First-principles data

r²SCAN with the coupling to phonons gives ScTi<sub>4</sub>N<sub>5</sub> (C2/m, #12) a Sommerfeld coefficient γ in r2SCAN of 13.38 mJ/(mol K²). r²SCAN with the coupling to phonons gives Pt2CdZn (P4/mmm) a Sommerfeld coefficient γ in r2SCAN of 2.49 mJ/(mol K²). r²SCAN with the coupling to phonons predicts that NdBi<sub>2</sub> (Cmce, #64) has a Sommerfeld coefficient γ in r2SCAN of 3.05 mJ/(mol K²). r²SCAN with the coupling to phonons gives Ta2Te (P4/nmm) a Sommerfeld coefficient γ in r2SCAN of 15.86 mJ/(mol K²). r²SCAN with the coupling to phonons gives Cu4Ga3Ge (R3) a Sommerfeld coefficient γ in r2SCAN of 9.80 mJ/(mol K²). r²SCAN with the coupling to phonons predicts that TbYSe2 (R-3m) has a Sommerfeld coefficient γ in r2SCAN of 8.78 mJ/(mol K²). r²SCAN with the coupling to phonons predicts that Zr<sub>6</sub>ZnBi<sub>2</sub> (P-62m, #189) has a Sommerfeld coefficient γ in r2SCAN of 11.50 mJ/(mol K²). r²SCAN with the coupling to phonons gives Zr<sub>5</sub>N<sub>6</sub> (C2/m, #12) a Sommerfeld coefficient γ in r2SCAN of 11.63 mJ/(mol K²).